At the MACE-MPA-0+D3(BJ) (machine-learned potential) level, ScAgTi2O6 (No. 121) shows a unit cell volume (20 atoms) of 217.0 Å³. At the N12-SX level, KNa2Au3Sb2 (No. 166) shows a unit cell volume (hexagonal axes) of 640.8 Å³ and a number of atoms in the cell of 24. At the revTPSS level, CsCl-type RuAl shows a unit cell volume of 26.48 Å³ and a number of atoms in the cell of 2. According to PBEsol, PtCoNiCuRu4 (I4mm) has a unit cell volume of 404.1 Å³, a number of atoms in the cell of 32 and a volume per atom of 12.63 Å³. According to PBEsol, CsWBr6 (No. 166) has a unit cell volume (hexagonal axes) of 793.8 Å³ and a number of formula units Z of 3. At the LDA level, TiNi (No. 129) shows a unit cell volume (Z = 2) of 50.84 Å³. At the r²SCAN level, ZnCd3Te4 (No. 38) shows a unit cell volume of 564.3 Å³ and a number of formula units Z of 2. At the PET-MAD-S 1.6 (machine-learned potential) level, Be2TeSe (No. 115) shows a unit cell volume of 79.35 Å³ and a number of formula units Z of 1. At the HSE06 level, Zn2SiSe4 (I-42m) shows a unit cell volume (14 atoms) of 340.5 Å³. According to PBEsol, AgAl (P-6m2) has a unit cell volume (2 atoms) of 32.39 Å³. According to TM, MgTiF6 (No. 225) has a unit cell volume (32 atoms) of 455.6 Å³. According to BEEF-vdW, Cs2BaZn2Te4 (C2/m) has a unit cell volume of 751.7 Å³ and a number of atoms in the cell of 18. At the r²SCAN+rVV10 level, AcPtSn (No. 194) shows a unit cell volume (6 atoms) of 164.4 Å³. At the PBEsol level, La2Rh3Pt (R-3m) shows a unit cell volume (hexagonal axes) of 331.6 Å³ and a number of atoms in the cell of 18. According to r²SCAN, Sc4AuS2 (Cmcm) has a unit cell volume (28 atoms) of 552.4 Å³. At the AFQMC level, hawleyite (CdS) shows a unit cell volume of 199.5 Å³ and a number of formula units Z of 4. At the SevenNet-l3i5 (machine-learned potential) level, CdPtH6 (No. 148) shows a unit cell volume (hexagonal axes) of 249.3 Å³ and a number of formula units Z of 3. At the PBEsol level, ordered Zr0.5Ti0.5O2 (No. 12) shows a unit cell volume (24 atoms) of 318.2 Å³. According to MS0, TaNbMn (No. 46) has a unit cell volume (12 atoms) of 187.7 Å³. According to PBEsol, Cs2SI2Br4 (No. 139) has a unit cell volume of 627.2 Å³ and a number of formula units Z of 2. At the rev-vdW-DF2 level, TiHfSb (No. 139) shows a unit cell volume of 251.0 Å³ and a number of atoms in the cell of 12. According to r²SCAN+U, Li2Mg2NiMnMo2O8 (No. 21) has a unit cell volume of 314.6 Å³ and a number of formula units Z of 2. According to r²SCAN+U+rVV10, K2AgMoBr6 (No. 166) has a unit cell volume (hexagonal axes) of 1870 Å³ and a number of formula units Z of 6. At the PET-OMat-S (machine-learned potential) level, Ca6Mg2N (No. 225) shows a unit cell volume of 1101 Å³ and a number of atoms in the cell of 36. At the PBEsol level, MnFeAlAs (P21) shows a unit cell volume (Z = 2) of 100.3 Å³. According to r²SCAN+D3(BJ), GeS2 (No. 136) has a unit cell volume (Z = 2) of 117.4 Å³. According to r²SCAN, Mo3CrN4 (No. 187) (remark: doubtful) has a unit cell volume (Z = 1) of 75.95 Å³. According to HSE06, Cs3RbAu2P2 (No. 6) has a unit cell volume (8 atoms) of 279.1 Å³ and a volume per atom of 34.88 Å³. According to PBEsol, wurtzite InAs (No. 186) has a unit cell volume (4 atoms) of 113.0 Å³. At the TPSSh level, Mg8SeSTe6 (No. 6) shows a unit cell volume (16 atoms) of 502.5 Å³. According to HISS, Co4BC (No. 43) has a unit cell volume (Z = 8) of 418.1 Å³. At the r²SCAN level, BaTi30Mo6N39 (P-31m) shows a unit cell volume (76 atoms) of 776.7 Å³.